Simulation summary

Nb5Ge3 in I4/mcm, at 600 K by r²SCAN => median free path ℓ of the phonons that carry heat 23 nm, median speed of heat-carrying phonons 3.1 km/s, median τ$_{ph}$ (heat carriers) 7.8 ps
Cs$_2$GeB$_4$S$_9$ in C2, #5 by r2SCAN+rVV10 => hull distance 0.0 meV per atom, cohesive energy 4.45 eV per atom, ρ$_{calc}$ 2.81 g cm⁻³
half-Heusler MgNiBi in F-43m, #216 by r²SCAN (remark: without LO-TO splitting) => highest optical phonon frequency at Γ 227 1/cm
C$_{28}$H$_{30}$O$_2$S$_2$ in P-1, #2 by HSE06+D3(BJ) (remark: doubtful: the cell isn't fully relaxed) => electron effective mass m* 2.16 m0
MgCdO$_2$ in P4/mmm, #123 by MACE-MPA-0 (machine-learned potential) => V/N 12.0 Å³ per atom
Cu₂ZnAlS₄ in I-42m, #121 by r²SCAN => normalized first moment of the occupied S 3p projected density of states about E$_F$ -3.55 eV
ScTiCN in P4/nmm, #129 by r²SCAN => E$_f$ -1.52 eV per atom
La$_2$YRh$_4$As$_3$ in P-4m2, #115 by r²SCAN => modulus of elasticity in shear 35.0 GPa, Young's modulus (Y) 95.8 GPa, Poisson's ratio ν 0.37, ρ$_{calc}$ 8.46 g cm⁻³, bulk modulus (K) 123 GPa, universal anisotropy index A^U 1.9
YBi$_2$IrO$_8$ in Cmmm, #65 by r²SCAN => electron occupation of the 5d subshell per iridium atom 6.2, normalized first moment of the occupied Ir 5d projected density of states about E$_F$ -4.65 eV, electron occupation of the 2p subshell per oxygen atom 4.9, normalized first moment of the occupied O 2p projected density of states about E$_F$ -3.53 eV
TiMn$_2$Co in F-43m, #216 by r²SCAN => electron occupation of the 3d subshell per titanium atom 3.1, normalized first moment of the occupied Ti 3d projected density of states about E$_F$ -2.21 eV, electron occupation of the 3d subshell per manganese atom 5.6, normalized first moment of the occupied Mn 3d projected density of states about E$_F$ -3.35 eV, electron occupation of the 3d subshell per cobalt atom 7.8, normalized first moment of the occupied Co 3d projected density of states about E$_F$ -2.37 eV
In0.3125Al0.6875As0.1875Sb0.8125/GaSb on InAs(001) by HSE06 + SOC => E$_c$(GaSb) - E$_c$(In$_{0.3125}$Al$_{0.6875}$As$_{0.1875}$Sb$_{0.8125}$) -0.407 eV, E$_v$(In$_{0.3125}$Al$_{0.6875}$As$_{0.1875}$Sb$_{0.8125}$) - E$_v$(GaSb) -0.320 eV, calculated energy gap of In$_{0.3125}$Al$_{0.6875}$As$_{0.1875}$Sb$_{0.8125}$ 1.34 eV, calculated energy gap of GaSb 0.610 eV
Ta$_4$WMn in P4/mmm, #123 by r²SCAN => calculated band-gap energy (incl. SOC) 0.00 eV